Computed values

- NaBiTi2O6 (space group C2/m): SevenNet-l3i5 (machine-learned potential) conventional cell volume 314.7 Å³, number of atoms in the cell 20
- ZnAuPdCa (space group R3m): vdW-DF unit-cell volume (hexagonal axes) 263.1 Å³, number of formula units Z 3, volume per atom 21.92 Å³
- InBAs2 (space group P-4m2): PBEsol+D3(BJ) unit-cell volume 77.82 Å³, number of atoms in the cell 4
- CdFe5 (space group Cmmm): HISS (remark: doubtful) unit cell volume (12 atoms) 176.6 Å³, volume per atom 14.72 Å³
- Sc2InAlN4 (space group P4/mmm): PET-OMAD-S (machine-learned potential) cell volume 87.65 Å³, number of formula units Z 1
- lithium tetrafluoroaluminate (space group I41md): r²SCAN cell volume 226.6 Å³, number of atoms in the cell 24
- chalcopyrite lithium aluminum telluride: DFT-LDA unit cell volume (Z = 4) 454.2 Å³, volume per atom 28.39 Å³
- Bi2Tl3Rb3 (space group Cmcm): r²SCAN volume of the conventional unit cell (32 atoms) 1322 Å³, volume per atom 41.32 Å³
- NiAl2O4 (space group Fd-3m): r²SCAN cell volume (56 atoms) 528.1 Å³
- Pt4ThBa (space group F-43m): r²SCAN volume of the conventional unit cell 487.2 Å³, number of atoms in the cell 24
- spinel Sc2CdS4: r2SCAN+rVV10 cell volume V (Z = 8) 1238 Å³
- Ba4ZnAl (space group P4/mmm): GGA-PBEsol conventional cell volume (Z = 1) 247.1 Å³